Calculated properties

Calculations on tetragonal diplatinum silicide with DFT (PBEsol) yield a cell volume (Z = 2) of 91.74 Å³ and a volume per atom of 15.29 Å³.
Calculations on lithium iron nitride (No. 72) with r2SCAN+rVV10 yield a cell volume of 218.2 Å³ and a number of atoms in the cell of 24.
Calculations on α-tin monosulfide with DFT (r2SCAN) yield a cell volume (8 atoms) of 204.2 Å³ and a volume per atom of 25.53 Å³.
Calculations on RuIrSiP (Pmn21) with DFT (r2SCAN) yield a cell volume (Z = 2) of 110.1 Å³ and a volume per atom of 13.76 Å³.